Simulation summary

crystal, space group, method, vibrational entropy (50 K) [J/(mol K)], vibrational entropy (100 K) [J/(mol K)], vibrational entropy (200 K) [J/(mol K)], vibrational entropy (298 K) [J/(mol K)], vibrational entropy (600 K) [J/(mol K)], vibrational entropy (1000 K) [J/(mol K)]
ScNH3Br3, P-1, r2SCAN+rVV10, 37.6, 89.6, 164.8, 216.8, 318.4, 400.8